Computed values

## BaCaGe (P4/nmm), at 600 K
r²SCAN results
lattice thermal conductivity (κl) along [100]: 1.0 W/m-K
lattice thermal conductivity along the b axis: 1.0 W/m-K
lattice thermal conductivity along the c axis: 0.54 W/m-K

## Sr₃GeO₅ (P4/ncc, #130), at 600 K
r²SCAN results
κph: 1.4 W/m-K
phonon thermal conductivity of the isotopically pure crystal: 1.4 W/m-K
lattice thermal conductivity at a grain size of 100 nm: 1.4 W/m-K
phonon thermal diffusivity Dph: 0.57 mm²/s
volumetric specific heat at constant volume: 2.53 MJ/(m³ K)
specific-heat-weighted anharmonic phonon linewidth in percent of frequency: 8.0